Computed values

Li3Zn2PtO6 (C2/m) / r2SCAN / net magnetic moment 0.08 μB/atom
bobierrite (Mg3(PO4)2·8H2O) / r²SCAN + SOC / valence spin splitting 0.00 meV / valence spin splitting coefficient α 0.00 eV Å / conduction spin splitting 0.00 meV / conduction spin splitting coefficient α 0.00 eV Å
NdAg3As (P4/nmm) / BEEF-vdW / formation energy -0.44 eV/atom
L12 CrPt3 (Pm-3m), In at the Cr position (InCr), 1/8 substitution / BLYP / density of states within about 0.4 eV of the Fermi level 1.127 states/eV per atom / spin polarisation near the Fermi level 52.13 % / largest spin moment on one atom 2.988 μB
KPuS2 (R-3m) / r²SCAN+rVV10 / volume 26.8 Å³/atom
ScWN3 (R3c), Mn on Sc's site / r²SCAN with HSE06 band edges / unpaired electrons (charge +5) 1 / unpaired electrons (charge +4) 0.00 / unpaired electrons (charge +1) 3 / unpaired electrons (charge -1) 5
LaRhSn (P-62m) / r2SCAN / permittivity at 633 nm (ε1) 10 / permittivity at 633 nm (ε2) 20
CaZnSbF (P4/nmm) / r²SCAN + SOC (remark: The undoped crystal's own electrons and holes change the coefficient by 10 μV/K or more up to 10¹⁹ per cm³ at 600 K and up to 10¹⁹ at 900 K, and the second set's often at heavier doping and lower temperature too. Those values, of which some even have their sign reversed, hang on the gap, and on giving electrons and holes the same relaxation time. r2SCAN usually makes a gap too narrow. HSE06 gives these bands a gap of 0.76 eV) / undoped Seebeck coefficient (300 K) -228 μV/K / undoped Seebeck coefficient (600 K) -112 μV/K / undoped Seebeck coefficient (900 K) -54 μV/K
KTaO3/LaScO3 on KTaO3(001) / a dielectric-dependent hybrid + SOC / hole barrier from the first layer into the second -0.128 eV / calculated first layer's gap 3.775 eV / calculated second layer's gap 6.200 eV
Rb2Zn2AsP (P-6m2), Cr at the Zn position (CrZn), 1c site (1/3, 2/3, 0), most favorable growth conditions for the defect / r²SCAN+rVV10 with HSE06 band edges (remark: further charges may be stable) / formation energy with Fermi level in mid gap 0.92 eV
Mg6RhAu3 (P21/m) / r2SCAN / plasma frequency 4.90 eV / rms Fermi velocity 7.54 ×10⁵ m/s / resistivity times mean free path 16.4 ×10⁻¹⁶ Ω m² / lowest plasma frequency 3.92 eV / highest plasma frequency 5.97 eV / resistivity times mean free path along best axis 11.7 ×10⁻¹⁶ Ω m²
LaPtSi (I41md), (001) in-plane biaxial strain of -0.5% / r2SCAN / volume 22.1 Å³/atom
CaO3 (Aea2) / HSE06 / lattice thermal conductivity along a at 300 K by the Boltzmann equation in HSE06 3.07 W/(m K) / lattice thermal conductivity along b at 300 K by the Boltzmann equation in HSE06 3.28 W/(m K) / lattice thermal conductivity along c at 300 K by the Boltzmann equation in HSE06 3.08 W/(m K) / free path beyond which half of the heat is carried at 300 K by the Boltzmann equation in HSE06 10.0 nm / mean lattice thermal conductivity with one isotope of each element at 300 K by the Boltzmann equation in HSE06 3.15 W/(m K) / share of the heat-carrying phonons' scattering that is by four-phonon collisions at 300 K by the Boltzmann equation in HSE06 38.3 %
LiMnP (P4/nmm) / HSE06 / calculated least direct gap 1.84 eV
Zn6Se5Te (P31m) / OFR2 (remark: doubtful: it includes the strain energy of another functional's geometry) / formation energy -0.69 eV/atom
BaSr2(PO4)2 (R-3m) / HSE06 / volume 13.4 Å³/atom
Hf2MoSn (P4/mmm) / r2SCAN (remark: metallic, and in good metals electrons carry most of the heat) / bulk over shear modulus 2.41 / longitudinal sound speed 4.32 km/s / transverse sound speed 2.23 km/s / mean sound speed 2.50 km/s / Debye temperature 275 K / minimum lattice thermal conductivity 0.67 W/(m K)
RbAuTe (Pmma) / r²SCAN+rVV10 / mean on site force constant (Rb) 24 N/m / mean on site force constant (Au) 101 N/m / mean on site force constant (Te) 98 N/m
FeCoPt (P-6m2), (11-20) surface, 6.1-Å-thick slab / r2SCAN / calculated band gap 0.00 eV
BaMn2Ru4O11 (C2/c), double counting: fixed, bands: pbesol, kelvin: 600 / PBEsol+DMFT at 600 K with a fixed double counting / magnetic ions' share of the states at the poorer edge of the gap by DMFT, taken as 0 if there is no gap or a wide band sets it 0.00 %
Sr2Mg3ZnP4 (P3m1), (01-12) surface / r2SCAN / surface energy 0.58 J/m2
KGaPo2 (I4/mcm) / HSE06 / calculated least direct gap 1.13 eV / calculated band gap with spin-orbit coupling 0.26 eV / calculated least direct gap with spin-orbit coupling 1.11 eV
Ra3CaSn2O6 (P-3m1) / r2SCAN / mean Bader charge (Ra) 1.56 e / mean Bader charge (Ca) 1.57 e / mean Bader charge (Sn) 1.14 e / mean Bader charge (O) -1.42 e
TlCo(SO4)2 (C2/m) / r²SCAN+U / mean electron effective mass 6.40 m_e